DFT results

Compound  Symmetry  System  Theory  Remark  Result
Ca1 F7 Nb1  P21/m  n-type carriers  HSE06 with spin–orbit coupling  The electrons are so heavy that they may hop rather than move in bands, which the calculation assumes  maximum S²σ/τ at room temperature 6.9 ×10¹⁰ W/(m K² s); maximum S²σ/τ at 600 K 5.7 ×10¹⁰ W/(m K² s); maximum S²σ/τ at 900 K 4.4 ×10¹⁰ W/(m K² s)
Au2 F8 Mg1  P21/c  n-type carriers  HSE06 with spin–orbit coupling  -  maximum S²σ/τ at room temperature 22 ×10¹⁰ W/(m K² s); maximum S²σ/τ at 600 K 34 ×10¹⁰ W/(m K² s); maximum S²σ/τ at 900 K 38 ×10¹⁰ W/(m K² s)
HfS2  P21/m  holes  r2SCAN with spin–orbit coupling  -  (PF/τ)_max (300 K, abs(S) ≥ 100 μV/K) 10 ×10¹⁰ W/(m K² s)
Cd1 Se1 Te1 Zn1  Cc  hole-type charge carriers  HSE06 with spin–orbit coupling  -  (PF/τ)_max (300 K, abs(S) ≥ 100 μV/K) 5.4 ×10¹⁰ W/(m K² s)
Cs2 Ni3 Se4  Fmmm  n-type carriers  r2SCAN with spin–orbit coupling  The undoped crystal's own electrons and holes change the coefficient by 10 μV/K or more up to 10¹⁸ per cm³ at 600 K and up to 10¹⁹ at 900 K, and the second set's often at heavier doping and lower temperature too. Those values hang on the gap, and on giving electrons and holes the same relaxation time. r2SCAN usually makes a gap too narrow. HSE06 gives these bands a gap of 1.93 eV  maximum S²σ/τ at room temperature 26 ×10¹⁰ W/(m K² s); maximum S²σ/τ at 600 K 40 ×10¹⁰ W/(m K² s); maximum S²σ/τ at 900 K 43 ×10¹⁰ W/(m K² s)
baddeleyite-type NbON  P21/c  holes  r2SCAN with spin–orbit coupling  -  maximum S²σ/τ at room temperature 13 ×10¹⁰ W/(m K² s); maximum S²σ/τ at 600 K 41 ×10¹⁰ W/(m K² s); maximum S²σ/τ at 900 K 58 ×10¹⁰ W/(m K² s)
Au2 Ca1 F8  I422  hole-type charge carriers  r2SCAN with spin–orbit coupling  -  maximum S²σ/τ at room temperature 19 ×10¹⁰ W/(m K² s); maximum S²σ/τ at 600 K 27 ×10¹⁰ W/(m K² s); maximum S²σ/τ at 900 K 26 ×10¹⁰ W/(m K² s)
Ba1 S6 Sr5  C2/m  hole-type charge carriers  HSE06 with spin–orbit coupling  -  maximum S²σ/τ at room temperature 13 ×10¹⁰ W/(m K² s); maximum S²σ/τ at 600 K 37 ×10¹⁰ W/(m K² s); maximum S²σ/τ at 900 K 54 ×10¹⁰ W/(m K² s)
Sc2Te3 (scandium(III) telluride)  Fddd  n-type carriers  HSE06 with spin–orbit coupling  -  maximum S²σ/τ at room temperature 11 ×10¹⁰ W/(m K² s); maximum S²σ/τ at 600 K 28 ×10¹⁰ W/(m K² s); maximum S²σ/τ at 900 K 45 ×10¹⁰ W/(m K² s)
CdO (cadmium(II) oxide)  Fm-3m  n-type carriers  HSE06 with spin–orbit coupling  -  maximum S²σ/τ at room temperature 1.7 ×10¹⁰ W/(m K² s); maximum S²σ/τ at 600 K 4.6 ×10¹⁰ W/(m K² s); maximum S²σ/τ at 900 K 8.4 ×10¹⁰ W/(m K² s)
Au2 S1 Se1  Cm  n-type carriers  HSE06 with spin–orbit coupling  -  maximum S²σ/τ at room temperature 8.7 ×10¹⁰ W/(m K² s); maximum S²σ/τ at 600 K 24 ×10¹⁰ W/(m K² s); maximum S²σ/τ at 900 K 41 ×10¹⁰ W/(m K² s)
Cd1 Na2 S4 Sn1  I-4  hole-type charge carriers  r2SCAN with spin–orbit coupling  -  (PF/τ)_max (300 K, abs(S) ≥ 100 μV/K) 5.5 ×10¹⁰ W/(m K² s)
ZrP2O7 (zirconium diphosphate)  Pnnm  hole-type charge carriers  r2SCAN with spin–orbit coupling  -  maximum S²σ/τ at room temperature 11 ×10¹⁰ W/(m K² s); maximum S²σ/τ at 600 K 21 ×10¹⁰ W/(m K² s); maximum S²σ/τ at 900 K 27 ×10¹⁰ W/(m K² s)
In2 S1 Te2  Imm2  hole-type charge carriers  r2SCAN with spin–orbit coupling  -  maximum S²σ/τ at room temperature 10 ×10¹⁰ W/(m K² s); maximum S²σ/τ at 600 K 33 ×10¹⁰ W/(m K² s); maximum S²σ/τ at 900 K 54 ×10¹⁰ W/(m K² s)
As4 Be2 Ge1 Si1  I-4  hole-type charge carriers  r2SCAN with spin–orbit coupling  The undoped crystal's own electrons and holes change the coefficient by 10 μV/K or more up to 10¹⁸ per cm³ at 900 K, and the second set's often at heavier doping and lower temperature too. Those values hang on the gap, and on giving electrons and holes the same relaxation time. r2SCAN usually makes a gap too narrow. HSE06 gives these bands a gap of 1.15 eV  (PF/τ)_max (300 K, abs(S) ≥ 100 μV/K) 7.5 ×10¹⁰ W/(m K² s); (PF/τ)_max (600 K, abs(S) ≥ 100 μV/K) 30 ×10¹⁰ W/(m K² s)
B1 F4 Ga1  Pnma  hole-type charge carriers  HSE06 with spin–orbit coupling  The holes are so heavy that they may hop rather than move in bands, which the calculation assumes  maximum S²σ/τ at room temperature 15 ×10¹⁰ W/(m K² s); maximum S²σ/τ at 600 K 20 ×10¹⁰ W/(m K² s); maximum S²σ/τ at 900 K 23 ×10¹⁰ W/(m K² s)